DFT (r2SCAN) gives BaSrBi2O6 [P21] a compression modulus of 113 GPa.
MGGAC gives a neutral Al-on-Ni antisite defect in Pt3NiAl5 [P3m1] (36-atom cell) a density of electronic states g(E) within roughly 0.4 eV on either side of the Fermi level of 0.442 states/eV per atom.
RPA@r²SCAN gives NbMo3 [Immm] a formation energy per atom of -0.1 eV/atom.
r²SCAN+rVV10 predicts that Y8Te4Se3S [R-3m] has an imaginary dielectric function ε2 (interband only) at 3 eV of 3.6 and an imaginary dielectric function ε2 (interband only) at 5 eV of 7.7.